DFT-HSE06 run on TiCr2AlC2 (titanium chromium aluminum carbide) (space group P63/mmc, no. 194) (remark: other calculations of this phase find no net moment) finished: magnetic moment = 4.40 μB per formula unit